Heat capacity at 300 K: theory against experiment

lakargiite (CaZrO3)
- calculated, r2SCAN: 101.5 J/(K mol CaZrO3)
- calculated, r²SCAN, quasi-harmonic to first order, at constant pressure, with the electrons' part, if any: 101.5 J/(K mol CaZrO3)
- calculated, a learned potential, quasi-harmonic to first order, at constant pressure, without any electrons' part, on a structure that the potential relaxed and DFT didn't: 100.5 J/(K mol CaZrO3)
- experiment: 23.88 cal/(mol K) (heat capacity, 298 K)
- experiment: 96.57 J/(mol K) (heat capacity, perovskite, 298.15 K)
- experiment: 99.55 J/(mol K) (heat capacity, 296.1 K)
- experiment: 99.2 J/(mol K) (heat capacity, 300 K)

zinc-blende GaSb (F-43m)
- calculated, PET-OMAD-S (machine-learned potential): 47.88 J/(K mol GaSb)
- calculated, r2SCAN: 47.74 J/(K mol GaSb)
- calculated, PBEsol: 47.8 J/(K mol GaSb)
- experiment: 11.6 cal/(mol K) (heat capacity, 298 K, calorimetry)
- experiment: 47.8 J/(mol K) (heat capacity, 300 K, listed as cv)
- experiment: 48 J/(mol K) (heat capacity)

Y-123 (Ba2YCu3O7)
- calculated, r²SCAN, quasi-harmonic to first order, at constant pressure, with the electrons' part, if any: 286 J/(K mol Ba2YCu3O7)
- experiment: 287 J/(mol K) (heat capacity, ceramic, 297 K, 86% dense)
- experiment: 290 J/(mol K) (heat capacity, 298 K, approximate value, nominal oxygen content)

AlB2-type VB2
- calculated, r²SCAN, quasi-harmonic to first order, at constant pressure, with the electrons' part, if any: 46.2 J/(K mol VB2)
- calculated, PBEsol: 45.57 J/(K mol VB2)
- calculated, PBE: 46.47 J/(K mol VB2)
- experiment: 47 J/(mol K) (heat capacity, 298.15 K)